First-principles data

When LiF·2H2O in Pna2_1 is calculated with r2SCAN+rVV10, the volume of the conventional unit cell is 273.0 Å³ and the number of atoms in the cell is 32. We ran r2SCAN+rVV10 on InCuCs2Cl6 in Fm-3m and found that its unit cell volume is 1043 Å³ and its number of atoms in the cell is 40. When RuPuCa2O6 in P2_1/c is calculated with r2SCAN+U, the volume of the conventional unit cell (Z = 2) is 258.8 Å³. We ran OFR2 on PtBaTl2O4 in I-4m2 and found that its cell volume is 275.5 Å³, its number of atoms in the cell is 16 and its volume per atom is 17.22 Å³. We ran PBE on Bi2O2S in I4/mmm and found that its conventional cell volume is 181.9 Å³, its number of formula units Z is 2 and its volume per atom is 18.19 Å³. When cubic PbF2 is calculated with PET-OMat-S (machine-learned potential), the unit cell volume (12 atoms) is 215.4 Å³ and the volume per atom is 17.95 Å³. When eta2-AlCu is calculated with r2SCAN, the volume of the unit cell (20 atoms) is 273.8 Å³. We ran PBEsol on Hf2BiKO6 in Pmm2 and found that its conventional cell volume is 140.8 Å³ and its number of atoms in the cell is 10. We ran HSE06 on RuPdYO5 in Pbam and found that its conventional cell volume (32 atoms) is 382.1 Å³ and its volume per atom is 11.94 Å³. We ran PBEsol on NiBaO3 in P6_3mc and found that its volume of the unit cell is 129.5 Å³, its number of formula units Z is 2 and its volume per atom is 12.95 Å³. We ran PET-OMat-S (machine-learned potential) on TaAu3Se4 in P-43m and found that its conventional cell volume (Z = 1) is 239.2 Å³ and its volume per atom is 29.91 Å³. When ordered W0.5Mo0.5Rh in P4/mmm is calculated with PBEsol, the unit cell volume (4 atoms) is 57.40 Å³ and the volume per atom is 14.35 Å³.